Calculated properties

According to PBE, CdZnO2 (P-4m2) has a unit cell volume of 57.71 Å³ and a number of atoms in the cell of 4.
According to r²SCAN+D3(BJ), Cd4SeTe3 (Pmm2) has a volume of the conventional unit cell of 263.8 Å³ and a number of formula units Z of 1.
According to r²SCAN+U, orthorhombic LuFeO3 has a unit-cell volume of 219.2 Å³, a number of atoms in the cell of 20 and a volume per atom of 10.96 Å³.
According to PET-OMat-S (machine-learned potential), Br6 Pd1 Pt1 (R-3, no. 148) has a cell volume V (hexagonal axes) of 650.2 Å³, a number of atoms in the cell of 24 and a volume per atom of 27.09 Å³.
According to PET-OMat-S (machine-learned potential), face-centered cubic molybdenum has a conventional cell volume of 63.87 Å³ and a number of atoms in the cell of 4.
At the PBEsol level, C4 Hf3 Zr1 (Pm-3m, no. 221) shows a conventional cell volume of 98.80 Å³, a number of formula units Z of 1 and a volume per atom of 12.35 Å³.
According to r²SCAN+D3(BJ), At1 Ba1 H1 O1 (C2/m, no. 12) has a volume of the unit cell of 454.0 Å³ and a number of atoms in the cell of 16.
At the PET-OMat-S (machine-learned potential) level, Cu1 Ga1 O1 S1 (P21/c, no. 14) shows a volume of the conventional unit cell (Z = 4) of 278.3 Å³ and a volume per atom of 17.40 Å³.
At the r2SCAN level, Ta8W (I4/mmm) shows a unit cell volume of 320.0 Å³ and a number of atoms in the cell of 18.
At the LDA level, Pb2 Y1 (Cmcm, no. 63) shows a volume of the unit cell of 314.1 Å³ and a number of atoms in the cell of 12.
At the r2SCAN level, L12 ScPd3 shows a unit cell volume (4 atoms) of 62.76 Å³ and a volume per atom of 15.69 Å³.
At the PBEsol level, ordered GaAs0.75Sb0.25 (R3m, no. 160) shows a volume of the unit cell (hexagonal axes) of 579.2 Å³ and a number of atoms in the cell of 24.
According to LDA, cubic CaHfF6 (remark: doubtful: the cell's symmetry or starting geometry may have kept it from a lower structure) has a unit cell volume of 581.8 Å³ and a number of atoms in the cell of 32.
According to PBEsol, O6 Sn1 Sr2 Zr1 (P4/mmm, no. 123) has a unit cell volume of 137.6 Å³ and a number of formula units Z of 1.
According to r²SCAN+rVV10, As1 B1 F1 H4 N1 O4 (Cc, no. 9) has a volume of the conventional unit cell (Z = 4) of 443.0 Å³.
According to HISS+SOC, Al3 Au3 Sc1 Zr2 (Amm2, no. 38) has a cell volume (18 atoms) of 328.9 Å³ and a volume per atom of 18.27 Å³.